Computed values

Formula & Space group & Functional & Theoretical VBM–CBM gap [eV] \\
\hline
CsNaF2 & #123 & GGA-PBE & 3.98 \\